{"formula": "Bi3 Fe3 O12 Sr1 Ti1", "sg": "R3, no. 146", "xc": "r2SCAN+U", "bulk elastic modulus [GPa]": 117}
{"formula": "Mn1 Zn1", "sg": "P4/mmm, no. 123", "case": "spin-restricted", "xc": "r²SCAN", "formation enthalpy [eV atom⁻¹]": 0.51}
{"formula": "strontiofluorite (SrF2)", "case": "p-type conduction", "xc": "r2SCAN+SOC", "600 K Seebeck coefficient when doped to 1e+18 carriers per cubic centimeter [μV K⁻¹]": 938, "600 K Seebeck coefficient when doped to 1e+19 carriers per cubic centimeter [μV K⁻¹]": 739, "600 K Seebeck coefficient when doped to 1e+20 carriers per cubic centimeter [μV K⁻¹]": 541, "600 K Seebeck coefficient when doped to 1e+21 carriers per cubic centimeter [μV K⁻¹]": 344}
{"formula": "Sc3 Y2", "sg": "I4/mmm, no. 139", "xc": "r²SCAN", "abs. cross section per particle volume (small sphere in water, 400–700 nm) [μm²/μm³]": 25, "abs. cross section per particle volume (small sphere in water, 700–1350 nm) [μm²/μm³]": 6.2}
{"formula": "Al1 Ca4 Ga2 O10 Sc1", "sg": "P21/c, no. 14", "xc": "GGA-PBEsol", "bulk elastic modulus [GPa]": 134}
{"formula": "matlockite-type BaClF", "sg": "P4/nmm, no. 129", "xc": "r2SCAN shifted to the HSE06 gap", "direct-transition absorption onset at α = 1 × 10⁴ cm⁻¹ [eV]": 7.57, "theoretical absorption onset relative to the band gap [eV]": 0.73, "direct-transition absorption onset at α = 10 × 10⁴ cm⁻¹ [eV]": 8.16, "α at 589 nm (direct transitions only) [per μm]": 0.00, "photovoltaic efficiency limit of a 0.5 μm film from direct optical transitions [%]": 0.0}
{"formula": "Cu1 Ti3", "sg": "Pm-3n, no. 223", "xc": "r²SCAN", "bulk elastic modulus [GPa]": 130}
{"formula": "Ca3 S2 Te1", "sg": "P-3m1, no. 164", "xc": "r2SCAN+rVV10", "hole effective mass m_h* in the (001) plane [m_0]": 0.60, "m_h* along c [m_0]": 3.9}
{"formula": "As2 Ni2 U1", "sg": "P4/nmm, no. 129", "xc": "r²SCAN", "DOS at E_F with SOC [per eV per atom]": 0.64}
{"formula": "Au5 Pd3", "sg": "Cmmm, no. 65", "xc": "r²SCAN", "shear modulus G [GPa]": 33.1, "elastic modulus [GPa]": 93.0, "transverse contraction ratio": 0.41, "crystal density [g cm⁻³]": 16.4, "bulk modulus [GPa]": 165, "Ranganathan–Ostoja-Starzewski anisotropy index": 1.9}
{"formula": "Cd1 F6 Pb1 Rb2", "sg": "Fm-3m, no. 225", "xc": "r²SCAN", "electron occupation of the 4d subshell per cadmium atom": 9.9, "cadmium 4d band centre (filled states only, valence band top at zero) [eV]": -6.21, "electron occupation of the 2p subshell per fluorine atom": 5.7, "fluorine 2p band centre (filled states only, valence band top at zero) [eV]": -3.17}
{"formula": "Ga1 Ni14 P1", "sg": "P4/mmm, no. 123", "xc": "r²SCAN", "N(E_F) [per eV per atom]": 1.19}
{"formula": "V2MoAl", "sg": "P42/mmc", "xc": "PET-OMAD-S (machine-learned potential)", "lowest optical phonon frequency at Γ (imaginary shown as negative) [cm⁻¹]": 139.2}
{"formula": "Al1 B1 Ni3", "sg": "P63/mmc, no. 194", "xc": "r²SCAN", "imaginary part of the interband dielectric function at 0.5 eV": 51, "imaginary part of the interband dielectric function at 0.75 eV": 38, "imaginary part of the interband dielectric function at 1 eV": 39, "imaginary part of the interband dielectric function at 1.25 eV": 29, "imaginary part of the interband dielectric function at 1.5 eV": 16, "imaginary part of the interband dielectric function at 2 eV": 7.8}
{"formula": "Cs3 Cu2 O4", "sg": "Cmcm, no. 63", "xc": "r2SCAN shifted to the HSE06 gap", "theoretical absorption onset relative to the band gap [eV]": 0.05, "direct-transition absorption onset at α = 10 × 10⁴ cm⁻¹ [eV]": 2.27, "α at 589 nm (direct transitions only) [per μm]": 0.00, "photovoltaic efficiency limit of a 0.5 μm film from direct optical transitions [%]": 9.4}
{"formula": "Mn4 Sc1 W1", "sg": "F-43m, no. 216", "xc": "r²SCAN", "N(E_F) [per eV per atom]": 0.94}
{"formula": "Cs1 F5 Na1 Nb1 O1", "sg": "Pbcn, no. 60", "xc": "r²SCAN", "E_g (r2SCAN, no SOC) [eV]": 5.13}
{"formula": "Mn6 Nb1 V2", "sg": "I4/mmm, no. 139", "xc": "r²SCAN", "shear modulus G [GPa]": 66, "elastic modulus [GPa]": 163}
{"formula": "Zr5Mo", "sg": "P4/mmm", "xc": "r²SCAN", "wavelength of the dip in reflectivity [nm]": 520, "reflectance R(λ_dip) [%]": 48}
{"formula": "Hg2 P2 Yb1", "sg": "P-3m1, no. 164", "xc": "MACE-MPA-0 (machine-learned potential)", "remark": "without LO-TO splitting", "ω_max(Γ) [cm⁻¹]": 239}
{"formula": "KAsSe2", "sg": "Cc", "xc": "r2SCAN+rVV10", "C46 [GPa]": 0.8}
{"formula": "Cs1 Lu1 Mo2 O8", "sg": "P-3m1, no. 164", "xc": "r²SCAN", "shortest Mo–O distance [Å]": 1.72, "shortest Lu–O distance [Å]": 2.19, "shortest Cs–O distance [Å]": 3.26}
{"formula": "ordered Mg0.75Zn0.25Te", "sg": "Pmn21, no. 31", "case": "(010) slab", "xc": "r²SCAN", "surface ionization energy [eV]": 5.98}
{"formula": "ordered InAs0.75P0.25", "sg": "Pmm2, no. 25", "xc": "r2SCAN+SOC", "remark": "The undoped crystal's own electrons and holes change the coefficient by 10 μV/K or more up to 10¹⁸ per cm³ at 600 K and up to 10¹⁹ at 900 K, and the second set's often at heavier doping and lower temperature too. Those values, of which some even have their sign reversed, hang on the gap, and on giving electrons and holes the same relaxation time. r2SCAN usually makes a gap too narrow. HSE06 gives these bands a gap of 0.59 eV", "intrinsic S_cc(600 K) [μV K⁻¹]": -193, "intrinsic S_cc(900 K) [μV K⁻¹]": -130}
{"formula": "F4 Te1", "sg": "P212121, no. 19", "xc": "r2SCAN+rVV10 and r2SCAN", "frequency of the most intense Raman mode [cm⁻¹]": 634, "area % of the strongest Raman peak": 35, "absolute Raman scattering efficiency of the strongest line [×10⁻⁹ per cm per sr]": 220, "spectrally integrated Raman efficiency (all bands) [×10⁻⁹ per cm per sr]": 640, "Tr(ε_∞)/3": 2.70}
{"formula": "gallium arsenide (110) covered by cubic cadmium sulfide (110)", "xc": "r2SCAN+rVV10 with HSE06 band edges", "remark": "this method missed its lab check", "electron barrier from the substrate into the film [eV]": -0.62}
{"formula": "Ca1 O4 Ru1", "sg": "I41/a, no. 88", "case": "+1% biaxial strain parallel to (001)", "xc": "GGA-PBEsol", "lowest optical phonon frequency at Γ (imaginary shown as negative) [cm⁻¹]": 56.60}
{"formula": "Na3 Np1 S6 Sr2", "sg": "C2/m, no. 12", "xc": "r2SCAN+rVV10", "V/N [A^3/atom]": 24.2}
{"formula": "F8 Mo1 Pb2 Rb1", "sg": "P2/m, no. 10", "xc": "r2SCAN+U", "theoretical minimum direct band gap [eV]": 3.50, "theoretical band-gap energy (incl. SOC) [eV]": 3.13}
{"formula": "Hf3CoSi3", "sg": "C2/m", "xc": "r²SCAN", "V/N [A^3/atom]": 15.9}
{"formula": "As3 Pd4 Sn1 Sr2", "sg": "P-4m2, no. 115", "xc": "r²SCAN", "maximum ρλ over the transport axes [×10⁻¹⁶ Ω m²]": 19.0}
{"formula": "Ag2 O6 Te1 Zr1", "sg": "R-3, no. 148", "case": "(01-15) slab", "xc": "r²SCAN", "specific surface energy [J m-2]": 1.13}